First-principles data

Compound	Symmetry	Case	Functional	Remark	Result
rutile SnO2	P4_2/mnm, No. 136	Cd at the Sn position	hybrid DFT (HSE06)	further charges may be stable	charge-state transition level (0/-1) referenced to the VBM 0.92 eV; charge-state transition level (0/-1) under the CBM 1.92 eV; charge-state transition level (-1/-2) referenced to the VBM 1.31 eV; charge-state transition level (-1/-2) under the CBM 1.53 eV
hexagonal Sr5V3O12F	P6_3/m, No. 176	Gd at the Sr position, Wyckoff site 6h, x = 0.01, y = 0.25, z = 0.25	hybrid DFT (HSE06)	4f levels left out	charge-state transition level (+1/0) referenced to the VBM 4.60 eV; charge-state transition level (+1/0) under the CBM 1.06 eV
LaMg2NbN4	Pmn21	Eu on La's site	hybrid DFT (HSE06)	-	charge-state transition level (0/-1) referenced to the VBM 2.27 eV; charge-state transition level (0/-1) under the CBM 1.24 eV
orthorhombic CsHoCdTe3	Cmcm, No. 63	Ba at the Cs position	r2SCAN+rVV10 with HSE06 band edges	4f levels left out	charge-state transition level (+1/-1) referenced to the VBM 1.90 eV; charge-state transition level (+1/-1) under the CBM 0.30 eV